Calculated properties

| formula | space group | functional | result |
|---|---|---|---|
| La5SeP4 | No. 166 | DFT-HSE06 | conventional cell volume (hexagonal axes) 831.4 Å³; number of formula units Z 3 |
| Sc2C | No. 164 | SevenNet-l3i5 (machine-learned potential) | volume of the conventional unit cell (Z = 1) 54.51 Å³ |
| Sr2RuPbO6 | No. 123 | DFT-r2SCAN | volume of the unit cell 140.0 Å³; number of atoms in the cell 10 |
| zinc-blende AlP | - | DFT-PBE | unit cell volume 167.4 Å³; number of atoms in the cell 8 |
| CuCrF6 | No. 2 | DFT-HSE06 | unit cell volume (8 atoms) 102.9 Å³ |
| Al2BP2As | No. 156 | DFT-PBEsol | cell volume V (Z = 1) 109.3 Å³; volume per atom 18.22 Å³ |
| AlTeI | No. 62 | r²SCAN+rVV10 | conventional cell volume 426.5 Å³; number of formula units Z 4 |
| Rb2KTeH | No. 123 | DFT-PBEsol | volume of the unit cell 162.7 Å³; number of atoms in the cell 5; volume per atom 32.55 Å³ |
| A15 V3Co | - | DFT-r2SCAN | unit cell volume 98.32 Å³; number of formula units Z 2 |
| ZnSnN2 | No. 156 | PET-OMat-S (machine-learned potential) | volume of the unit cell (Z = 1) 56.17 Å³ |
| NbMo3S8 | No. 44 | GFN1-xTB (tight binding) | unit-cell volume (24 atoms) 415.7 Å³ |
| Ba2Co2AlF11 | P32 | r²SCAN+U | unit cell volume (Z = 3) 655.7 Å³ |